Within r2SCAN, CaSc3Al8 in P3m1 is found to have a formation energy relative to the convex hull of 37 meV atom⁻¹, a cohesive energy per atom of 4.03 eV atom⁻¹, a total density of states (TDOS) at EF of 0.63 per eV per atom, a band value of the electronic specific heat coefficient of 17.9 mJ/(mol K²) and a mass per unit volume of 2.89 g/cm³. Within r2SCAN, beta′-AgCd is found to have a formation energy relative to the convex hull of 0.0 meV atom⁻¹, a cohesive energy per atom of 2.03 eV atom⁻¹, a total density of states (TDOS) at EF of 0.25 per eV per atom, a band value of the electronic specific heat coefficient of 1.18 mJ/(mol K²) and a mass per unit volume of 9.78 g/cm³. MgPd2In in P4/mmm was studied in r2SCAN, where its formation energy relative to the convex hull equals 42 meV atom⁻¹, its cohesive energy per atom equals 3.74 eV atom⁻¹, its total density of states (TDOS) at EF equals 0.36 per eV per atom, its band value of the electronic specific heat coefficient equals 3.44 mJ/(mol K²) and its mass per unit volume equals 8.78 g/cm³. Fe3GaC in R-3m was studied in r2SCAN, where its formation energy relative to the convex hull equals 134 meV atom⁻¹, its cohesive energy per atom equals 4.86 eV atom⁻¹, its total density of states (TDOS) at EF equals 0.45 per eV per atom, its band value of the electronic specific heat coefficient equals 5.30 mJ/(mol K²) and its mass per unit volume equals 7.34 g/cm³. AgAl2Se4 in I-4 was studied in r2SCAN+rVV10, where its formation energy relative to the convex hull equals 96 meV atom⁻¹, its cohesive energy per atom equals 3.73 eV atom⁻¹, its total density of states (TDOS) at EF equals 0.52 per eV per atom, its band value of the electronic specific heat coefficient equals 8.54 mJ/(mol K²) and its mass per unit volume equals 4.53 g/cm³. Mg5Pd6Au in Immm was studied in r2SCAN, where its formation energy relative to the convex hull equals 0.0 meV atom⁻¹, its cohesive energy per atom equals 3.72 eV atom⁻¹, its total density of states (TDOS) at EF equals 0.20 per eV per atom, its band value of the electronic specific heat coefficient equals 5.6 mJ/(mol K²), its mass per unit volume equals 8.45 g/cm³ and its formation enthalpy with spin-orbit coupling equals -0.670 eV atom⁻¹. CrGeOS in Imm2 was studied in r2SCAN+rVV10, where its formation energy relative to the convex hull equals 459 meV atom⁻¹, its cohesive energy per atom equals 4.31 eV atom⁻¹, its total density of states (TDOS) at EF equals 0.37 per eV per atom, its band value of the electronic specific heat coefficient equals 3.48 mJ/(mol K²) and its mass per unit volume equals 4.25 g/cm³. MnRh2Ir5 in I4/mmm was studied in r2SCAN, where its formation energy relative to the convex hull equals 18 meV atom⁻¹, its cohesive energy per atom equals 6.34 eV atom⁻¹, its total density of states (TDOS) at EF equals 0.98 per eV per atom, its band value of the electronic specific heat coefficient equals 18.48 mJ/(mol K²), its mass per unit volume equals 18.2 g/cm³ and its formation enthalpy with spin-orbit coupling equals -0.132 eV atom⁻¹.